Calculated properties

FePSe [No. 14] / r²SCAN / hydrostatic bulk modulus: 148 GPa